Calculated properties

At the r2SCAN level, an isolated Ca impurity in La6Pd13Zn4 in #229 (remark: it replaces La) shows a solution energy referenced to the solute chemical potential at saturation of 0.03 eV and a volume change ΔV of -4.5 Å³ per solute atom.

According to r2SCAN, an isolated Al impurity in epsilon-diiron nitride (remark: it replaces Fe) has a solution energy referenced to the solute chemical potential at saturation of 2.35 eV and a volume change ΔV of 2.4 Å³ per solute atom.

According to r2SCAN, an isolated Y impurity in B2 nickel monoaluminide (remark: it replaces Al) has a solution energy referenced to the solute chemical potential at saturation of 1.83 eV and a volume change ΔV of 14.8 Å³ per solute atom.

At the r2SCAN level, an isolated Ga impurity in Hf3Cu4Si2 in #189 (remark: it replaces Si) shows a solution energy referenced to the solute chemical potential at saturation of -0.04 eV and a volume change ΔV of 2.3 Å³ per solute atom.

According to r2SCAN, an isolated Zn impurity in Hf5Te4 in #87 (remark: it replaces Hf) has a solution energy referenced to the solute chemical potential at saturation of 1.06 eV and a volume change ΔV of -6.7 Å³ per solute atom.

At the r2SCAN level, an isolated Sr impurity in YNi2Al3 in #191 (remark: it replaces Y) shows a solution energy referenced to the solute chemical potential at saturation of 0.57 eV and a volume change ΔV of 5.4 Å³ per solute atom.

According to r2SCAN, a dilute fluorine-on-nitrogen substitution in δ-vanadium nitride has a solution energy referenced to the solute chemical potential at saturation of 1.02 eV and a volume change ΔV of 4.4 Å³ per solute atom.

At the r2SCAN+rVV10 level, an isolated Al impurity in orthorhombic palladium diselenide (remark: it replaces Pd) shows a solution energy referenced to the solute chemical potential at saturation of 1.52 eV and a volume change ΔV of 0.9 Å³ per solute atom.